Simulation summary

TiAg3 [I4/mmm] by HSE06 hybrid DFT → unit cell volume (8 atoms) 139.9 Å³
Sc2Ti2SiGe [Imma] by PET-OMat-S (machine-learned potential) → cell volume 441.9 Å³, number of formula units Z 4
SrCa(O2)2 [I4_1/amd] by r²SCAN+rVV10 → unit cell volume (24 atoms) 306.5 Å³
RhAlIn2 [Pnma] by DFT (PBEsol) → cell volume V (Z = 4) 306.1 Å³
SrAlPbH [P3m1] by r²SCANh → cell volume V 91.76 Å³, number of atoms in the cell 4
nickel monosulfide (NiS) [Fm-3m] by BLYP → unit-cell volume 114.1 Å³, number of formula units Z 4
TiSbTe [Immm] by r2SCAN meta-GGA → unit cell volume 279.9 Å³, number of formula units Z 4, volume per atom 23.32 Å³
LiPt [Pm-3m] by r2SCAN meta-GGA → unit cell volume (2 atoms) 25.41 Å³
Zr5Si4 [P41212] by r2SCAN meta-GGA → cell volume (Z = 4) 666.0 Å³
ScYAl2O6 [P-3m1] by MACE-MPA-0 (machine-learned potential) → unit cell volume 113.1 Å³, number of atoms in the cell 10
VSe [Pnma] by PET-OMat-S (machine-learned potential) → volume of the conventional unit cell 128.9 Å³, number of atoms in the cell 8
Sr5TaN5 [Pbcm] by r2SCAN meta-GGA → volume of the conventional unit cell (Z = 4) 841.7 Å³
CePtSi2 [Cmcm] by DFT (PBE) → unit cell volume 302.4 Å³, number of formula units Z 4
K2Ti2Sn2O7 [P-3m1] by r2SCAN meta-GGA → unit cell volume (13 atoms) 236.7 Å³
Ti5MoN6 [P-3m1] by DFT (PBEsol) → unit cell volume (12 atoms) 112.5 Å³, volume per atom 9.373 Å³
WMoSe2Te2 [P3m1] by rev-vdW-DF2 → unit-cell volume (12 atoms) 274.6 Å³